First-principles data

AlB2N3 (P-6m2)
functional: PBE+D3(BJ)
unit-cell volume (12 atoms): 128.3 Å³

CsGaSnTe4 (I-4)
functional: r2SCAN+rVV10
unit cell volume: 592.8 Å³
number of atoms in the cell: 14